DFT results

crystal, symmetry, case, method, result, measured
Hf6P2N, C2/m, -, DFT (r2SCAN), optical absorption per unit volume of a small spherical particle in water between 400 and 700 nm 14 μm²/μm³; optical absorption per unit volume of a small spherical particle in water between 700 and 1350 nm 5.6 μm²/μm³, -
Sc2GaSn3, No. 141, -, DFT (r2SCAN), interband ε_2 at 0.5 eV 80; interband ε_2 at 0.75 eV 61; interband ε_2 at 1 eV 59; interband ε_2 at 1.25 eV 37; interband ε_2 at 1.5 eV 27; interband ε_2 at 2 eV 21, -
Hf2V3Ge, No. 194, -, DFT (r2SCAN), Curie–Weiss temperature -419 K, -
CoPS (cobalt phosphosulfide), No. 31, "(100)-oriented surface, 13.4 Å thin film", SCAN+rVV10, calculated bandgap energy 0.00 eV, "bulk CoPS (pyrite-type derivative, tetragonal): band gap 0.4 eV (298 K)"
Ba5ZnCd5, No. 38, "(001) biaxial strain, ε = -1%", DFT-PBEsol, V/N 33.1 Å³/atom, -
P2O5 (diphosphorus pentoxide), No. 43, "(010)-oriented surface, top layer a half-occupied layer of O, then O and P", DFT (r2SCAN), specific surface energy 0.89 J/m^2, -
AcN (actinium nitride), No. 186, -, DFT (r2SCAN), D_calc 8.02 g/cm3; formation energy ΔE_cp relative to the most competing phases -173 meV per atom; cohesive energy E_c 5.45 eV per atom, -
Au3SnP7, No. 11, at 300 kelvin, DFT (r2SCAN), ω at 50% κ_ph accumulation (100 nm grains) 48 cm^-1; ω at 90% κ_ph accumulation (100 nm grains) 267 cm^-1, -
CrNbO4, C2/m, -, DFT (r2SCAN), formation energy per atom -2.72 eV per atom, -
SrZn(OH)4·H2O, P-1, -, DFT (r2SCAN), rms displacement of Sr along the a axis at 298 K 0.115 Å; rms displacement of Sr along the b axis at 298 K 0.124 Å; rms displacement of Sr along c at 298 K 0.106 Å; rms displacement of Zn along the a axis at 298 K 0.115 Å; rms displacement of Zn along the b axis at 298 K 0.126 Å; rms displacement of Zn along c at 298 K 0.124 Å, -
Sr7LaTa6V2O24, R32, "wavelength: 555, thickness: 200", DFT (r2SCAN), lowest principal plasma energy 2.16 eV; median-to-maximum ratio of the plasma frequencies along the three principal axes 1; optical transmission window width above the lowest-energy plasmon 0.05 eV; 555 nm reflectivity 10 %; −Re(ε)/Im(ε) at a wavelength of 555 nm 0.00; lightness L* 41, -
Li5Nb6O18, No. 1, "neutral vacant O site (VO), O-rich", DFT (r2SCAN), formation energy -1.03 eV, -
ordered Mg0.4Hg0.6Te, No. 119, -, GW (G₀W₀@r2SCAN), calculated bandgap energy 1.13 eV, -
Rb2AgF6, No. 12, -, r2SCAN shifted to the HSE06 gap, "refractive index n for 589 nm light polarised at 9° to the c axis 1.76; n (E ∥ b, λ = 589 nm) 1.83; refractive index nearly perpendicular to (100) at a wavelength of 589 nm 1.98", -
Zr3GaCN, No. 164, -, DFT (r2SCAN), bulk elastic modulus 166 GPa, -
PbBiVO5, P-1, at 10 GPa, DFT-PBEsol, lowest zone-centre optic mode frequency (negative when imaginary) 54.35 cm^-1; mean high-frequency relative permittivity 6.247; n_∞ (orientational average) 2.499, -